Q: What does HSE give for C6H4Cl2N2NiS (Pmma, orthorhombic)?
A: The computed band gap is 2.17 eV.